DFT results

Crystal, Symmetry, Case, Functional, Remark, Solution energy referenced to the solute chemical potential at saturation [eV], ΔV [Å³ per solute atom]
α-tantalum hemicarbide, -, dilute F dopant on a C site, r²SCAN, -, 3.54, 1.5
RuIr3O8, Immm, dilute Ge solute, r²SCAN, it replaces Ru, 0.39, -3.1
η-Mo3Fe3N, Fd-3m, dilute Cu solute, r²SCAN, it replaces Fe, 0.21, -0.1
PrPdZn, P-62m, dilute Al solute, r²SCAN, it replaces Zn, 0.03, 1.6